Computed values

r²SCAN predicts that hexagonal ε-NbN has a reflectivity (450 nm) of 69 %, a reflectivity (550 nm) of 73 %, a reflectivity (633 nm) of 75 % and a reflectivity (650 nm) of 76 %.
r²SCAN+rVV10 gives the RbF(100)/Sb$_2$S$_3$(100) interface a work of interfacial separation of 0.204 J m-2, a shortest interatomic distance across the interface of 2.22 Å and an interface dipole of -1.21 eV.
PBEsol predicts that Ag1 As3 O6 in P2/m has a D(E) averaged from about 0.2 eV below to about 0.2 eV above E$_F$ of 0.317 states/eV per atom.
PBEsol predicts that Mg1 Ni3 Sc4 in Im$\bar{3}$m has a volume per atom of 16.6 Å^3/atom.
r²SCAN+U predicts that F12 Fe3 Sr1 Tl2 in C2/m has a magnetization of 0.17 T.
r²SCAN predicts that Li2 Sr3 in P4$_2$/mnm has a reflectivity (450 nm) of 73 %, a reflectivity (550 nm) of 81 %, a reflectivity (633 nm) of 83 % and a reflectivity (650 nm) of 84 %.
r²SCAN and r²SCAN+rVV10 predicts that Ba4Hf3S10 in I4/mmm has a static dielectric constant κ of 43.2.
r²SCAN predicts that Hf5 In6 Zr1 in Immm has an interband imaginary permittivity ε″ at 3 eV of 16 and an interband imaginary permittivity ε″ at 5 eV of 12.
r²SCAN predicts that Ag3 Ti1 Zn12 in P4/mmm has a titanium electric field gradient (V$_{zz}$) of 0.47 ×10²¹ V/m², an EFG asymmetry (Ti) of 0.00, a Ti quadrupolar coupling magnitude of 2.79 MHz and a maximum titanium nuclear quadrupole resonance (NQR) frequency of 0.597 MHz.
r²SCAN+U predicts that Cu6 F11 Mg1 O1 in P1 has an energy above the hull (EAH) of 95 meV/atom and a theoretical density of 4.77 g/cm³.
r²SCAN gives S6 Sc1 Y3 in R$\bar{3}$ an electron DOS effective mass of 6.9 m₀, a 300 K effective density of conduction-band states N$_C$ of 4.6e+20 cm^-3, an energy separation to the next conduction band of 0.00 eV, a hole effective mass m$_p$* of 1.2 m₀, a m$_h$* (DOS) of 1.9 m₀ and a N$_V$ (300 K) of 6.7e+19 cm^-3.
r²SCAN gives O6 Pd1 Ta2 in Cmmm a calculated bandgap of 0.00 eV.
HSE06 + spin-orbit coupling gives Ni1 S5 Ta2 in Cmcm an undoped Seebeck coefficient at room temperature of 171 uV/K, an undoped Seebeck coefficient at 600 K of 73 uV/K and an undoped Seebeck coefficient at 900 K of 28 uV/K.
r²SCAN+rVV10 gives amorphous Hf92Si8 oxide (remark: a learned potential made the glass) an optical dielectric constant of 4.16 and a static relative permittivity of 18.0.
r²SCAN predicts that the Ba2 Nb2 O7 (010) surface in Cmc2$_1$ (outermost layer O, subsurface BaO) has a Δz of surface O (positive away from the slab center) of -0.08 Å.
optB86b-vdW predicts that CsCl-type ScAl has a heat of formation of -0.48 eV/atom.
r²SCAN gives ScTc2 in Fd-3m a theoretical density of 7.92 g/cm³, a ΔE vs. competing phases of 36 meV/atom, a cohesive energy of 5.80 eV/atom and a DOS at E$_F$ of 0.92 per eV per atom.
r²SCAN gives Au6In2Si in R-3m a bulk modulus B$_0$ of 110 GPa.
As measured, O1 Zn1 (hexagonal, P63mc) has a cohesive energy of 3.7563 eV per atom (0 K). As measured, O1 Zn1 (zincite, P63mc) has a density of 5.66 g/cm³ (293 K). r²SCAN predicts that O1 Zn1 in I4cm has an energy above the hull (EAH) of 94 meV/atom, a cohesive energy of 3.70 eV/atom and a theoretical density of 5.11 g/cm³.
r²SCAN predicts that MgSiB in R3m has a magnesium electric field gradient (V$_{zz}$) of -0.74 ×10²¹ V/m², an EFG asymmetry (Mg) of 0.01, a Mg quadrupolar coupling magnitude of 3.58 MHz, a maximum magnesium nuclear quadrupole resonance (NQR) frequency of 1.07 MHz, a silicon electric field gradient (V$_{zz}$) of 2.71 ×10²¹ V/m² and an EFG asymmetry (Si) of 0.00.
r²SCAN+U gives Co1 O24 P6 Ta3 in P1 a fully spin-polarised energy range at the top of the valence band of 0.01 eV and a width of the fully spin-polarized energy window above the CBM of 2.29 eV.
r²SCAN+rVV10 gives Ag1 Hf4 Te8 in F$\bar{4}$3m a mean Bader atomic volume of silver of 23.9 Å^3, a mean Bader atomic volume of hafnium of 15.3 Å^3 and a mean Bader atomic volume of tellurium of 39.2 Å^3.
r²SCAN gives S1 Y8 Zn2 in C2/m a volume per atom of 28.1 Å^3/atom.
r²SCAN predicts that ordered La$_3$In$_{0.75}$Ga$_{0.25}$ in P4/mmm has a mean Bader atomic volume of lanthanum of 29.7 Å^3, a mean Bader atomic volume of indium of 40.6 Å^3 and a mean Bader atomic volume of gallium of 35.5 Å^3.
r²SCAN predicts that ordered Mg$_2$Sn$_{0.5}$Ge$_{0.5}$ in R$\bar{3}$m has a 5s orbital population per Sn atom (occupied states) of 1.7, an occupied Sn 5s band center relative to the valence band maximum of -7.83 eV, a 5p orbital population per Sn atom (occupied states) of 4.7, an occupied Sn 5p band center relative to the valence band maximum of -2.37 eV, a 4s orbital population per Ge atom (occupied states) of 1.7 and an occupied Ge 4s band center relative to the valence band maximum of -8.87 eV.
HSE06 predicts that CdGeAsP in I212121 has a calculated bandgap of 1.05 eV.
r²SCAN + spin-orbit coupling predicts that Mg2ScCr3Se8 in R-3m has a magnetocrystalline anisotropy K of -0.035 MJ/m³ and a MCA energy of -0.023 meV per magnetic atom.
r²SCAN predicts that Fe2 Ni3 Pd3 in Pmmm has a net magnetization of 1.25 Bohr magnetons per atom.
r²SCAN gives V3Sn in Pm-3n (at 600 K) a 50% quantile of the κ$_L$-weighted phonon frequency distribution of 78 cm⁻¹ and a 90% quantile of the κ$_L$-weighted phonon frequency distribution of 200 cm⁻¹.
r²SCAN predicts that As4 Fe2 Hf2 Pd2 Zr1 in Pm has a nearest-neighbour bond length d(Fe–As) of 2.45 Å, a shortest Fe–Fe bond length of 2.47 Å, a nearest-neighbour bond length d(Pd–As) of 2.48 Å, a nearest-neighbour bond length d(Hf–As) of 2.59 Å and a nearest-neighbour bond length d(Zr–As) of 2.73 Å.
r²SCAN predicts that Sc1 Si2 in I4$_1$/amd has a TCR at room temperature of 0.40 % per K, a ρ(77 K) of 2.2 μΩ·cm, a 8 nm wire resistivity at room temperature along the best of three axes of 31 μΩ·cm, a current-weighted electron mean free path at room temperature of 6.2 nm, a Drude scattering time τ at room temperature of 8.7 fs and a κ$_{el}$ at room temperature from the Wiedemann–Franz relation of 30 W/mK.
r²SCAN with the gap of HSE06, with independent particles gives Bi2 Ca1 Mn2 in P$\bar{3}$m1 a 365 nm k value of the film of 2.29 and an index of refraction of the film at 365 nm of 3.11.